First-principles data

| Formula | Space group | Case | Theory | Remark | Result |
|---|---|---|---|---|---|
| La₂YCuO₅ | P2₁/m, monoclinic | - | r2SCAN | - | V/N 16.0 Å3/atom |
| YAg₂ | I4/mmm, tetragonal | - | optB88-vdW | - | lowest Γ-point phonon frequency excluding acoustic modes (imaginary reported as negative) 100.8 cm^-1 |
| In2AlN3 | Cmc21 | Mg on In's site | r2SCAN with HSE06 band edges | further charges may be stable | acceptor level (0/−1) above E_v 0.43 eV; acceptor level (0/−1) below E_c 1.63 eV |
| C₆H₈FeN₈O₂S₂ | C2/c, monoclinic | - | r2SCAN+rVV10 | - | electron density-of-states effective mass 9.4 m_e; 300 K effective density of conduction-band states N_C 7.2e+20 cm^-3; energy distance to the next-lowest conduction band with the same spin orientation 0.00 eV; energy of the opposite-spin conduction band minimum above the CBM 0.53 eV; m_h* 40 m_e; DOS effective mass m*_DOS (holes) 13 m_e |
| SnPTe₃ | Pc, monoclinic | - | r2SCAN+rVV10 | - | K_0 21 GPa |
| RaCaAs2 | P-6m2 | - | r2SCAN+rVV10 | - | d_NN(As–As) 2.51 Å; NN Ca–As separation 3.04 Å; NN Ra–As separation 3.43 Å |
| HfZrZn₂Ga | Amm2, orthorhombic | - | r2SCAN | - | ε″ (interband, 0.5 eV) 46; ε″ (interband, 0.75 eV) 41; ε″ (interband, 1 eV) 38; ε″ (interband, 1.25 eV) 29; ε″ (interband, 1.5 eV) 21; ε″ (interband, 2 eV) 20 |
| tetragonal titanium trialuminide (001)/rock-salt thorium monoselenide (100) | - | - | r2SCAN+rVV10 | - | work of separation W_sep 1.80 J m-2; closest atomic contact across the interface 2.45 Å; contact potential difference 1.76 eV |
| rhodium diarsenide | P2₁/c, monoclinic | Se replacing As (SeAs), site 4e at 0.34 0.63 0.13, in the growth that favours it most | r2SCAN with HSE06 band edges | further charges may be stable | formation energy for E_F in the middle of the band gap 0.41 eV |
| a-Al₁₇.₂Si₁₆.₈La₂.₆O₆₃.₄ | - | - | HSE06 | a learned potential made the glass | calculated band gap including tail states 5.664 eV |
| Cs₂Mn₃Te₄ | Ibam, orthorhombic | - | r2SCAN+rVV10 | - | m_e* 3.00 m_e |
| hydrogen bromide phase III | - | +2.4% biaxial strain in the (001) plane, other dimensions held | rev-vdW-DF2 | - | hole effective mass m_h* harmonically averaged over directions 1.289 m_e; E_strained − E_unstrained 0.635 meV atom⁻¹; average in-plane stress (tensile positive) 0.280 GPa |